At the r2SCAN+D4 level, monoclinic (SBrF2)(AsF6) (P21, no. 4) shows a cell volume V (22 atoms) of 342.1 Å³.
At the DFT-PBEsol level, orthorhombic barium molybdenum oxide (BaMo2O4) (Imma, no. 74) shows a cell volume V of 378.3 Å³ and a number of atoms in the cell of 28.